First-principles data

* cubic Sc12Ni6Au (space group Im-3): DFT (r2SCAN) mean Bader charge on scandium atoms 1.28 e, mean Bader charge on nickel atoms -1.87 e, mean Bader charge on gold atoms -3.15 e
* orthorhombic V5Fe6Sn (space group Immm): DFT (r2SCAN) mean Bader charge on vanadium atoms 0.83 e, mean Bader charge on iron atoms -0.64 e, mean Bader charge on tin atoms -0.36 e
* orthorhombic Ta5Nb (space group Cmmm): DFT (r2SCAN) mean Bader charge on tantalum atoms -0.04 e, mean Bader charge on niobium atoms 0.18 e
* orthorhombic HgCd2SeS2 (space group Cmc21): r2SCAN+rVV10 mean Bader charge on mercury atoms 0.52 e, mean Bader charge on cadmium atoms 0.91 e, mean Bader charge on selenium atoms -0.64 e, mean Bader charge on sulfur atoms -0.85 e
* cubic MgPd7 (space group Fm-3m): DFT (r2SCAN) mean Bader charge on magnesium atoms 1.63 e, mean Bader charge on palladium atoms -0.23 e
* tetragonal Ca2Pd4InSn3 (space group P-4m2): DFT (r2SCAN) mean Bader charge on calcium atoms 1.46 e, mean Bader charge on palladium atoms -0.92 e, mean Bader charge on indium atoms 0.31 e, mean Bader charge on tin atoms 0.15 e
* trigonal Ba3Fe2WO9 (space group P-3m1): r2SCAN+U mean Bader charge on barium atoms 1.59 e, mean Bader charge on iron atoms 1.89 e, mean Bader charge on tungsten atoms 3.14 e, mean Bader charge on oxygen atoms -1.30 e
* La4RuSn8 (space group Pmm2): DFT (r2SCAN) mean Bader charge on lanthanum atoms 1.41 e, mean Bader charge on ruthenium atoms -1.02 e, mean Bader charge on tin atoms -0.58 e
* tetragonal YMg4Pt15 (space group P4/mmm): DFT (r2SCAN) mean Bader charge on yttrium atoms 1.78 e, mean Bader charge on magnesium atoms 1.66 e, mean Bader charge on platinum atoms -0.56 e
* monoclinic LiCa2RuO6 (space group P21/c): DFT (r2SCAN) mean Bader charge on lithium atoms 0.91 e, mean Bader charge on calcium atoms 1.61 e, mean Bader charge on ruthenium atoms 2.35 e, mean Bader charge on oxygen atoms -1.08 e
* hexagonal Zr3RuAl3Si2 (space group P-62m): DFT (r2SCAN) mean Bader charge on zirconium atoms 1.42 e, mean Bader charge on ruthenium atoms -3.82 e, mean Bader charge on aluminum atoms 1.49 e, mean Bader charge on silicon atoms -2.45 e
* orthorhombic Sr3Au2Al9 (space group Immm): DFT (r2SCAN) mean Bader charge on strontium atoms 1.28 e, mean Bader charge on gold atoms -2.49 e, mean Bader charge on aluminum atoms 0.13 e
* rhombohedral Ca2RhIr3 (space group R-3m): DFT (r2SCAN) mean Bader charge on calcium atoms 1.37 e, mean Bader charge on rhodium atoms -0.52 e, mean Bader charge on iridium atoms -0.74 e
* orthorhombic La11Pt4Ga9 (space group Cmmm): DFT (r2SCAN) mean Bader charge on lanthanum atoms 1.30 e, mean Bader charge on platinum atoms -1.55 e, mean Bader charge on gallium atoms -0.90 e
* Pd3Zn2Al (space group P-3m1): DFT (r2SCAN) mean Bader charge on palladium atoms -0.92 e, mean Bader charge on zinc atoms 0.47 e, mean Bader charge on aluminum atoms 1.81 e
* monoclinic SrCdP4O12 (space group P21/c): DFT (r2SCAN) mean Bader charge on strontium atoms 1.73 e, mean Bader charge on cadmium atoms 1.49 e, mean Bader charge on phosphorus atoms 3.88 e, mean Bader charge on oxygen atoms -1.56 e